{"formula": "monoclinic Cs7Cu7O16", "sg": "C2/m", "case": "temperature: 300", "xc": "r²SCAN+U", "phonon thermal conductivity in the c direction at 300 K from the BTE with r2SCAN+U force constants [W m-1 K-1]": 0.55}